Simulation summary

At the Boltzmann equation in r2SCAN level, Nb2Mg4O9 (P-3c1, No. 165) shows a share of the lattice thermal conductivity that is tunnelling between modes at 300 K by the Boltzmann equation in r2SCAN of 8.22 %, a ratio of the lattice thermal conductivity in r2SCAN at 300 K in the best direction to that in the worst of 1.07, a lattice thermal conductivity in r2SCAN at 300 K in the worst direction of 7.44 W/(m K), a mean width of the phonons, as a share of their frequency, in r2SCAN at 300 K of 1.8 % and a mean lattice thermal conductivity at 300 K by the Boltzmann equation in r2SCAN of 7.61 W/(m K).

According to Boltzmann equation in r2SCAN+rVV10, ZrGeTe3 (Pnma, No. 62) has a share of the lattice thermal conductivity that is tunnelling between modes at 300 K by the Boltzmann equation in r2SCAN of 5.20 % and a mean width of the phonons, as a share of their frequency, at 300 K by the Boltzmann equation in r2SCAN of 2.14 %.

According to Boltzmann equation in r2SCAN, Cd5OS4 (I-4m2, No. 119) has a share of the lattice thermal conductivity that is tunnelling between modes at 300 K by the Boltzmann equation in r2SCAN of 2.04 %, a ratio of the lattice thermal conductivity in r2SCAN at 300 K in the best direction to that in the worst of 1.54, a lattice thermal conductivity in r2SCAN at 300 K in the worst direction of 4.33 W/(m K), a mean width of the phonons, as a share of their frequency, in r2SCAN at 300 K of 1.3 % and a mean lattice thermal conductivity at 300 K by the Boltzmann equation in r2SCAN of 5.89 W/(m K).

According to Boltzmann equation in r2SCAN+rVV10, Cd2ZnTe3 (Cc) has a share of the lattice thermal conductivity that is tunnelling between modes at 300 K by the Boltzmann equation in r2SCAN of 3.06 %, a ratio of the lattice thermal conductivity in r2SCAN with dispersion forces at 300 K in the best direction to that in the worst of 1.12, a lattice thermal conductivity in r2SCAN with dispersion forces at 300 K in the worst direction of 3.79 W/(m K), a mean width of the phonons, as a share of their frequency, in r2SCAN with dispersion forces at 300 K of 1.9 % and a mean lattice thermal conductivity at 300 K by the Boltzmann equation in r2SCAN of 3.95 W/(m K).

According to Boltzmann equation in r2SCAN, lithium strontium germanate (I-42m, No. 121) has a share of the lattice thermal conductivity that is tunnelling between modes at 300 K by the Boltzmann equation in r2SCAN of 5.28 %, a ratio of the best direction's lattice thermal conductivity to the worst's at 300 K by the Boltzmann equation in r2SCAN of 1.17, a lattice thermal conductivity in r2SCAN at 300 K in the worst direction of 4.93 W/(m K), a mean width of the phonons, as a share of their frequency, at 300 K by the Boltzmann equation in r2SCAN of 2.20 % and a mean lattice thermal conductivity at 300 K by the Boltzmann equation in r2SCAN of 5.49 W/(m K).

At the Boltzmann equation in r2SCAN level, YRbO2 (R-3m, No. 166) shows a share of the lattice thermal conductivity that is tunnelling between modes at 300 K by the Boltzmann equation in r2SCAN of 1.65 %, a ratio of the best direction's lattice thermal conductivity to the worst's at 300 K by the Boltzmann equation in r2SCAN of 1.91, a lattice thermal conductivity in its worst direction at 300 K by the Boltzmann equation in r2SCAN of 4.78 W/(m K), a mean width of the phonons, as a share of their frequency, at 300 K by the Boltzmann equation in r2SCAN of 1.71 % and a mean lattice thermal conductivity in r2SCAN at 300 K of 7.7 W/(m K).

According to Boltzmann equation in r2SCAN, Sr3GeBr2 (Immm) has a share of the lattice thermal conductivity that is tunnelling between modes at 300 K by the Boltzmann equation in r2SCAN of 8.40 %, a ratio of the best direction's lattice thermal conductivity to the worst's at 300 K by the Boltzmann equation in r2SCAN of 3.50, a lattice thermal conductivity in its worst direction at 300 K by the Boltzmann equation in r2SCAN of 0.63 W/(m K), a mean width of the phonons, as a share of their frequency, at 300 K by the Boltzmann equation in r2SCAN of 5.66 % and a mean lattice thermal conductivity at 300 K by the Boltzmann equation in r2SCAN of 1.40 W/(m K).

At the Boltzmann equation in r2SCAN level, ZnCd3Se4 (P-43m, No. 215) shows a share of the lattice thermal conductivity that is tunnelling between modes at 300 K by the Boltzmann equation in r2SCAN of 2.64 %, a ratio of the best direction's lattice thermal conductivity to the worst's at 300 K by the Boltzmann equation in r2SCAN of 1.00, a lattice thermal conductivity in its worst direction at 300 K by the Boltzmann equation in r2SCAN of 5.75 W/(m K), a mean width of the phonons, as a share of their frequency, at 300 K by the Boltzmann equation in r2SCAN of 2.35 %, a mean lattice thermal conductivity at 300 K by the Boltzmann equation in r2SCAN of 5.75 W/(m K) and a mean lattice thermal conductivity in r2SCAN at 300 K in grains of 20 nm of 1.42 W/(m K).

According to Boltzmann equation in r2SCAN+rVV10, chalcopyrite cadmium tin diphosphide (I-42d, No. 122) has a share of the lattice thermal conductivity that is tunnelling between modes at 300 K by the Boltzmann equation in r2SCAN of 0.60 %, a ratio of the best direction's lattice thermal conductivity to the worst's at 300 K by the Boltzmann equation in r2SCAN of 1.02, a lattice thermal conductivity in its worst direction at 300 K by the Boltzmann equation in r2SCAN of 16.71 W/(m K), a mean width of the phonons, as a share of their frequency, at 300 K by the Boltzmann equation in r2SCAN of 0.48 % and a mean lattice thermal conductivity at 300 K by the Boltzmann equation in r2SCAN of 16.80 W/(m K). When it is measured, the thermal conductivity is 14 W/(m K) (chalcopyrite, 300 K).

According to Boltzmann equation in r2SCAN, Sc2ZnO4 (Fd-3m, No. 227) has a share of the lattice thermal conductivity that is tunnelling between modes at 300 K by the Boltzmann equation in r2SCAN of 3.55 %, a ratio of the best direction's lattice thermal conductivity to the worst's at 300 K by the Boltzmann equation in r2SCAN of 1.00, a lattice thermal conductivity in its worst direction at 300 K by the Boltzmann equation in r2SCAN of 15.25 W/(m K), a mean width of the phonons, as a share of their frequency, in r2SCAN at 300 K of 1.8 % and a mean lattice thermal conductivity in r2SCAN at 300 K of 15.25 W/(m K).

According to Boltzmann equation in r2SCAN, pyrite-type tin(IV) oxide (Pa-3, No. 205) has a share of the lattice thermal conductivity that is tunnelling between modes at 300 K by the Boltzmann equation in r2SCAN of 2.00 %, a ratio of the best direction's lattice thermal conductivity to the worst's at 300 K by the Boltzmann equation in r2SCAN of 1.00, a lattice thermal conductivity in its worst direction at 300 K by the Boltzmann equation in r2SCAN of 19.93 W/(m K), a mean width of the phonons, as a share of their frequency, in r2SCAN at 300 K of 1.0 % and a mean lattice thermal conductivity in r2SCAN at 300 K of 19.93 W/(m K). Measurements on SnO2 (P42/mnm) find a thermal conductivity of 0.302 W/(cm K), or 30.2 W/(m K) (ceramic, 310.5 K, 98 wt% SnO2, bulk density 6.56 g/cm3).

At the Boltzmann equation in r2SCAN level, Ga4GeSb2Se (I-42m, No. 121) shows a share of the lattice thermal conductivity that is tunnelling between modes at 300 K by the Boltzmann equation in r2SCAN of 1.24 %, a ratio of the best direction's lattice thermal conductivity to the worst's at 300 K by the Boltzmann equation in r2SCAN of 1.10, a lattice thermal conductivity in its worst direction at 300 K by the Boltzmann equation in r2SCAN of 8.30 W/(m K), a mean width of the phonons, as a share of their frequency, at 300 K by the Boltzmann equation in r2SCAN of 0.89 % and a mean lattice thermal conductivity in r2SCAN at 300 K of 8.9 W/(m K).

At the Boltzmann equation in r2SCAN level, Zr2N2Se (P63/mmc, No. 194) shows a share of the lattice thermal conductivity that is tunnelling between modes at 300 K by the Boltzmann equation in r2SCAN of 0.66 %, a ratio of the best direction's lattice thermal conductivity to the worst's at 300 K by the Boltzmann equation in r2SCAN of 1.74, a lattice thermal conductivity in its worst direction at 300 K by the Boltzmann equation in r2SCAN of 12.28 W/(m K), a mean width of the phonons, as a share of their frequency, at 300 K by the Boltzmann equation in r2SCAN of 0.87 % and a mean lattice thermal conductivity at 300 K by the Boltzmann equation in r2SCAN of 18.36 W/(m K).

According to Boltzmann equation in r2SCAN, cubic scandium(III) nitride has a share of the lattice thermal conductivity that is tunnelling between modes at 300 K by the Boltzmann equation in r2SCAN of 0.00 %, a ratio of the best direction's lattice thermal conductivity to the worst's at 300 K by the Boltzmann equation in r2SCAN of 1.00, a lattice thermal conductivity in its worst direction at 300 K by the Boltzmann equation in r2SCAN of 39.38 W/(m K), a mean width of the phonons, as a share of their frequency, at 300 K by the Boltzmann equation in r2SCAN of 1.30 % and a mean lattice thermal conductivity at 300 K by the Boltzmann equation in r2SCAN of 39.38 W/(m K). Experimentally, ScN (Fm-3m) has a thermal conductivity of 27.9 W/(m K) (cubic).

At the Boltzmann equation in r2SCAN level, SrB2S4 (P21/c, No. 14) shows a share of the lattice thermal conductivity that is tunnelling between modes at 300 K by the Boltzmann equation in r2SCAN of 13.00 %, a ratio of the best direction's lattice thermal conductivity to the worst's at 300 K by the Boltzmann equation in r2SCAN of 2.07, a lattice thermal conductivity in its worst direction at 300 K by the Boltzmann equation in r2SCAN of 1.42 W/(m K), a mean width of the phonons, as a share of their frequency, at 300 K by the Boltzmann equation in r2SCAN of 1.70 % and a mean lattice thermal conductivity in r2SCAN at 300 K of 2.14 W/(m K).

According to Boltzmann equation in r2SCAN, gadolinium disilicate (P21/c, No. 14) has a share of the lattice thermal conductivity that is tunnelling between modes at 300 K by the Boltzmann equation in r2SCAN of 14.91 % and a mean width of the phonons, as a share of their frequency, at 300 K by the Boltzmann equation in r2SCAN of 1.85 %.

According to Boltzmann equation in r2SCAN, LiGaGe2N4 (Pc) has a share of the lattice thermal conductivity that is tunnelling between modes at 300 K by the Boltzmann equation in r2SCAN of 0.21 %, a ratio of the best direction's lattice thermal conductivity to the worst's at 300 K by the Boltzmann equation in r2SCAN of 1.12, a lattice thermal conductivity in its worst direction at 300 K by the Boltzmann equation in r2SCAN of 61.65 W/(m K), a mean width of the phonons, as a share of their frequency, at 300 K by the Boltzmann equation in r2SCAN of 0.34 % and a mean lattice thermal conductivity in r2SCAN at 300 K of 64.5 W/(m K).

According to Boltzmann equation in r2SCAN, Cu2ZnSiSe3S (Cm) has a share of the lattice thermal conductivity that is tunnelling between modes at 300 K by the Boltzmann equation in r2SCAN of 2.06 %, a ratio of the best direction's lattice thermal conductivity to the worst's at 300 K by the Boltzmann equation in r2SCAN of 1.04, a lattice thermal conductivity in its worst direction at 300 K by the Boltzmann equation in r2SCAN of 5.21 W/(m K), a mean width of the phonons, as a share of their frequency, at 300 K by the Boltzmann equation in r2SCAN of 2.41 % and a mean lattice thermal conductivity at 300 K by the Boltzmann equation in r2SCAN of 5.28 W/(m K).

At the Boltzmann equation in r2SCAN level, AlGd3O6 (Cmc21, No. 36) shows a share of the lattice thermal conductivity that is tunnelling between modes at 300 K by the Boltzmann equation in r2SCAN of 7.61 % and a mean width of the phonons, as a share of their frequency, at 300 K by the Boltzmann equation in r2SCAN of 1.98 %.

According to Boltzmann equation in r2SCAN, scheelite zirconium orthogermanate has a share of the lattice thermal conductivity that is tunnelling between modes at 300 K by the Boltzmann equation in r2SCAN of 2.93 %, a ratio of the best direction's lattice thermal conductivity to the worst's at 300 K by the Boltzmann equation in r2SCAN of 1.59, a lattice thermal conductivity in r2SCAN at 300 K in the worst direction of 9.52 W/(m K), a mean width of the phonons, as a share of their frequency, at 300 K by the Boltzmann equation in r2SCAN of 1.10 % and a mean lattice thermal conductivity at 300 K by the Boltzmann equation in r2SCAN of 13.27 W/(m K).

According to Boltzmann equation in r2SCAN, Al4CdO7 (C2/c, No. 15) has a share of the lattice thermal conductivity that is tunnelling between modes at 300 K by the Boltzmann equation in r2SCAN of 7.09 %, a ratio of the best direction's lattice thermal conductivity to the worst's at 300 K by the Boltzmann equation in r2SCAN of 1.41, a lattice thermal conductivity in r2SCAN at 300 K in the worst direction of 7.28 W/(m K), a mean width of the phonons, as a share of their frequency, at 300 K by the Boltzmann equation in r2SCAN of 1.23 % and a mean lattice thermal conductivity at 300 K by the Boltzmann equation in r2SCAN of 8.32 W/(m K).

According to Boltzmann equation in r2SCAN, Zr7HfO12S4 (P21, No. 4) has a share of the lattice thermal conductivity that is tunnelling between modes at 300 K by the Boltzmann equation in r2SCAN of 12.40 %, a ratio of the best direction's lattice thermal conductivity to the worst's at 300 K by the Boltzmann equation in r2SCAN of 1.91, a lattice thermal conductivity in its worst direction at 300 K by the Boltzmann equation in r2SCAN of 4.17 W/(m K), a mean width of the phonons, as a share of their frequency, in r2SCAN at 300 K of 1.6 % and a mean lattice thermal conductivity in r2SCAN at 300 K of 6.42 W/(m K).

At the Boltzmann equation in r2SCAN level, InHgAsSe (R3m, No. 160) shows a share of the lattice thermal conductivity that is tunnelling between modes at 300 K by the Boltzmann equation in r2SCAN of 3.63 % and a mean width of the phonons, as a share of their frequency, at 300 K by the Boltzmann equation in r2SCAN of 4.54 %.

At the Boltzmann equation in r2SCAN level, SnZn2GeAs4 (I-4, No. 82) shows a share of the lattice thermal conductivity that is tunnelling between modes at 300 K by the Boltzmann equation in r2SCAN of 0.76 %, a ratio of the best direction's lattice thermal conductivity to the worst's at 300 K by the Boltzmann equation in r2SCAN of 1.05, a lattice thermal conductivity in its worst direction at 300 K by the Boltzmann equation in r2SCAN of 15.52 W/(m K), a mean width of the phonons, as a share of their frequency, at 300 K by the Boltzmann equation in r2SCAN of 0.87 % and a mean lattice thermal conductivity at 300 K by the Boltzmann equation in r2SCAN of 15.76 W/(m K).